Computed values

- Cu4F12Sr (Im-3): r2SCAN meta-GGA magnetic moment per formula unit 0.00 μB
- FeMnPtTi (F-43m): r2SCAN meta-GGA (remark: another spin order may be lower) magnetic moment per formula unit 4.99 μB
- FeMgMn5O12 (P1): r2SCAN+U+rVV10 magnetic moment per formula unit 11.00 μB
- MnZn (Pm-3m): DFT-LDA (remark: other calculations of this phase find no net moment) magnetic moment per formula unit 2.69 μB
- Al2FeMn (P4/mmm): PBEsol+SOC (remark: other calculations of this phase find no net moment) magnetic moment per formula unit 2.49 μB
- Ni3GeO5 (P4/nmm): PBE+U magnetic moment per formula unit 0.00 μB
- MnCu7Zn4 (P-1): r2SCAN meta-GGA magnetic moment per formula unit 0.00 μB
- Ruddlesden-Popper Ba2PbO4 (I4/mmm): r2SCAN+rVV10 magnetic moment per formula unit 0.00 μB
- Li3PaS4 (P2/c): r2SCAN meta-GGA magnetic moment per formula unit 0.00 μB
- CeHg2Sr (P4/mmm): DFT-LDA (remark: another spin order may be lower) magnetic moment per formula unit 0.97 μB
- Ag2CuAsS4 (Pmn21): r2SCAN meta-GGA magnetic moment per formula unit 0.00 μB
- FeNi (Pm-3m): PW91 magnetic moment per formula unit 3.47 μB
- Cs6CdTe4 (P63mc): r2SCAN+rVV10 magnetic moment per formula unit 0.00 μB
- Au6NbNi (P4/mmm): MS-B86bl magnetic moment per formula unit 0.26 μB
- O16P3Sb4Se (Cm): vdW-DF-cx (remark: the magnetic order is undecided) magnetic moment per formula unit 1.00 μB
- CoMg3O4 (R-3m): r2SCAN+U (remark: the magnetic order is undecided) magnetic moment per formula unit 3.00 μB
- AlCoNbPt (F-43m): WC (remark: another spin order may be lower) magnetic moment per formula unit 1.40 μB
- CaFe2Al3 (P4/mmm): rev-vdW-DF2 (remark: another spin order may be lower) magnetic moment per formula unit 1.05 μB
- B2Ni5O10Zr (Pmc21): r2SCAN+U (remark: the magnetic order is undecided) magnetic moment per formula unit 2.00 μB
- BrCdF2Tl (P4mm): rev-vdW-DF2 magnetic moment per formula unit 0.00 μB
- FePdF6 (P-1): r2SCAN+U magnetic moment per formula unit 1.00 μB
- EuRhAl4SiGe (I4/mmm): DFT (PBEsol) (remark: another spin order may be lower) magnetic moment per formula unit 6.82 μB
- HgMgNaNd (F-43m): DFT (PBE) (remark: not the ground state) magnetic moment per formula unit 4.11 μB
- CdCuGaS3 (Cm): HSE06 hybrid DFT magnetic moment per formula unit 0.00 μB